## Rb₂Ge₂S₅ (C2/c, #15)
HSE results
calculated least direct gap: 3.58 eV
calculated band gap with spin-orbit coupling: 3.58 eV

## Na₂SrMg(PO₄)₂ (C2/c, #15)
HSE results
calculated least direct gap: 7.12 eV
calculated band gap with spin-orbit coupling: 7.12 eV